First-principles data

Crystal, Symmetry, System, Functional, Remark, Result
TmCu3I6, P-31m, (2-1-11) surface plane, r²SCAN, -, surface formation energy 0.16 J m⁻²
SrZnPd2Ga, I-4m2, -, r²SCAN, -, DOS near EF (about ±0.2 eV) 0.394 states/eV per atom; unscreened plasma energy averaged over polarisation directions 5.522 eV; unscreened plasma energy in the basal plane 6.086 eV; direction-averaged ρλ 13.21 10⁻¹⁶ Ω m²; resistivity–mean free path product in the basal plane 11.22 10⁻¹⁶ Ω m²
NbTi2SSe5, P3m1, -, HSE, -, DOS near EF (about ±0.2 eV) 0.281 states/eV per atom
InGa3BBi5, R3m, -, r2SCAN+SOC, -, calculated band gap 0.00 eV
Ni4Pt, Imma, -, r²SCAN, -, ρλ along the worst axis 11.2 ×10⁻¹⁶ Ω m²; transport spin polarisation 48 %
Au2Ag2SnBi, I4mm, "(100) surface plane, 6.2 Å film", SG4, doubtful, vacuum work function 4.12 eV
CuMg30NbO32, P4/mmm, -, r²SCAN, -, calculated band gap 0.50 eV
Ca2N2S, C2/c, at 4 GPa, GGA-PBEsol, -, mean atomic volume 15.9 A^3/atom
Cs2Pd4U6S17, P4/mnc, -, r²SCAN, -, Js 0.20 T
VCoGe, P6_3/mmc, -2.4% biaxial strain in the (0001) plane, r²SCAN, -, unit-cell parameter a 3.988 Å; c 5.201 Å; mass per unit volume 8.463 g/cm³; mean nearest-neighbour (NN) spacing 2.402 Å; shortest bond length from Ge to its first coordination sphere 2.302 Å; maximum first-shell Ge–neighbour separation r_max 2.644 Å
NiV2S4, C2/m, -, AM05, -, DOS near EF (about ±0.4 eV) 0.685 states/eV per atom
C20H18N2O2S2, P-1, -, r2SCAN+rVV10, -, electron DOS mass mde 5.2 m_0; Nc at 300 K 3e+20 cm⁻³; energy difference between the first and second conduction bands 1.87 eV; hole effective mass 3.5 m_0; density-of-states mass md* for holes 3.6 m_0; NV (300 K) 1.7e+20 cm⁻³